Calculated properties

At the DFT (r2SCAN) level, P2Sc3 (Pnma, no. 62) shows a ⟨q_Bader⟩(Sc) of 1.39 e and a ⟨q_Bader⟩(P) of -2.08 e.
At the DFT (r2SCAN) level, CGaMnMo (P-6m2, no. 187) shows a ⟨q_Bader⟩(Mo) of 0.83 e, a ⟨q_Bader⟩(Mn) of 0.85 e, a ⟨q_Bader⟩(Ga) of -0.25 e and a ⟨q_Bader⟩(C) of -1.43 e.
According to DFT (r2SCAN), AuBa6P (P-31c, no. 163) has a ⟨q_Bader⟩(Ba) of 0.72 e, a ⟨q_Bader⟩(Au) of -2.28 e and a ⟨q_Bader⟩(P) of -2.03 e.
According to DFT (r2SCAN), Sc3Fe2Co7 (R-3m) has a ⟨q_Bader⟩(Sc) of 1.53 e, a ⟨q_Bader⟩(Fe) of -0.12 e and a ⟨q_Bader⟩(Co) of -0.62 e.
At the r2SCAN+rVV10 level, C8H18BrNO2SZn (P-1, no. 2) shows a ⟨q_Bader⟩(N) of -1.28 e, a ⟨q_Bader⟩(H) of 0.05 e, a ⟨q_Bader⟩(Zn) of 1.12 e, a ⟨q_Bader⟩(C) of 0.17 e, a ⟨q_Bader⟩(O) of -1.30 e and a ⟨q_Bader⟩(S) of 1.25 e.
At the DFT (r2SCAN) level, Sc3Y (P6_3/mmc, no. 194) shows a ⟨q_Bader⟩(Y) of 0.62 e and a ⟨q_Bader⟩(Sc) of -0.17 e.
According to r2SCAN+rVV10, CsK2Na3Br6 (C2/m) has a ⟨q_Bader⟩(Cs) of 0.80 e, a ⟨q_Bader⟩(K) of 0.84 e, a ⟨q_Bader⟩(Na) of 0.88 e and a ⟨q_Bader⟩(Br) of -0.85 e.
According to r2SCAN+rVV10, SnBi2Te (P4/nmm) has a ⟨q_Bader⟩(Sn) of 0.64 e, a ⟨q_Bader⟩(Bi) of 0.02 e and a ⟨q_Bader⟩(Te) of -0.67 e.